Calculated properties

C28H14S2 (P-1, #2) by rVV10 (remark: doubtful: the cell isn't fully relaxed) → cell volume V 893.8 Å³, number of formula units Z 2, volume per atom 10.16 Å³
Ga4AlBi5 (Imm2, #44) by PBEsol → cell volume V 636.1 Å³, number of formula units Z 2, volume per atom 31.80 Å³
Mg2SeI2 (P-3m1) by PET-OMAD-S+D3(BJ) (machine-learned potential) → cell volume V (Z = 1) 129.6 Å³
CaZrP2 (R-3m, #166) by PBEsol → cell volume V (hexagonal axes, Z = 3) 245.3 Å³
NaCl-type KH by PBE → cell volume V 185.1 Å³, number of atoms in the cell 8, volume per atom 23.13 Å³
half-Heusler HfNiSn (F-43m) by PW91 → cell volume V (Z = 4) 228.5 Å³, volume per atom 19.05 Å³
Hf3Nb2O10 (I4/mmm) by rSCAN → cell volume V 316.8 Å³, number of atoms in the cell 30
Sr4MgZnSb4 (Cm, #8) by HSE06 → cell volume V 666.3 Å³, number of atoms in the cell 20, volume per atom 33.31 Å³
K3SmAs2S8 (C2/c, #15) by r2SCAN → cell volume V 1577 Å³, number of atoms in the cell 56
Nb2Fe3Sn2 (R3m) by PBEsol → cell volume V (hexagonal axes, 21 atoms) 321.1 Å³
BaLa2Se3 (P-3m1) by LDA → cell volume V 172.6 Å³, number of formula units Z 1
Ba4SnSb4 (P42/nmc, #137) by r2SCAN+rVV10 → cell volume V 739.3 Å³, number of formula units Z 2
K3Au4Te4 (Pbam, #55) by r2SCAN → cell volume V 688.6 Å³, number of atoms in the cell 22
TlCl (Cmcm, #63) by rev-vdW-DF2 → cell volume V 243.1 Å³, number of atoms in the cell 8, volume per atom 30.39 Å³
Ga3AlN4 (Pm, #6) by r2SCAN → cell volume V (8 atoms) 89.04 Å³
In4AlPSb4 (R3m) by PBEsol → cell volume V (hexagonal axes, 30 atoms) 947.0 Å³
Ni8CuAu3 (P-6m2, #187) by PBEsol → cell volume V 149.2 Å³, number of atoms in the cell 12
Pd3Ag3Sn2 (Pmm2, #25) by PBEsol → cell volume V (8 atoms) 133.9 Å³, volume per atom 16.74 Å³
LiVNO (Pmmn, #59) by r2SCAN → cell volume V (8 atoms) 66.71 Å³, volume per atom 8.338 Å³
TiNiCoAl (F-43m) by PBEsol → cell volume V (16 atoms) 194.4 Å³
TiCoGe2Si2 (R3m, #160) by r2SCAN → cell volume V (hexagonal axes, Z = 3) 276.7 Å³
SmZrF7 (P21/c, #14) by r2SCAN → cell volume V 569.5 Å³, number of formula units Z 4, volume per atom 15.82 Å³
MgZnCd4Te6 (Cm, #8) by PET-OMat-S (machine-learned potential) → cell volume V 835.6 Å³, number of atoms in the cell 24
BaAg2GeS2Te2 (C2) by r2SCAN+SOC → cell volume V (Z = 2) 455.2 Å³
TaPd (P4/mmm, #123) by r2SCAN → cell volume V (2 atoms) 32.09 Å³
PbFCl-type NdSF by PBE → cell volume V 109.5 Å³, number of atoms in the cell 6, volume per atom 18.25 Å³
MgGaAlO4 (R3m) by r2SCAN → cell volume V (hexagonal axes) 212.0 Å³, number of formula units Z 3
Hf6SnBi2 (P-6, #174) by PBEsol → cell volume V (Z = 1) 200.6 Å³, volume per atom 22.29 Å³
CsHfF5 (Cmm2, #35) by PBE0 → cell volume V 245.6 Å³, number of formula units Z 2
FePtSi2 (P4/mmm, #123) by MACE-MPA-0 (machine-learned potential) → cell volume V 51.74 Å³, number of formula units Z 1, volume per atom 12.93 Å³
Al5GaN4As2 (P31m, #157) by r2SCAN → cell volume V (12 atoms) 167.9 Å³
TiCu3Al8 (C222, #21) by PET-MAD-S 1.6 (machine-learned potential) → cell volume V 373.8 Å³, number of atoms in the cell 24, volume per atom 15.58 Å³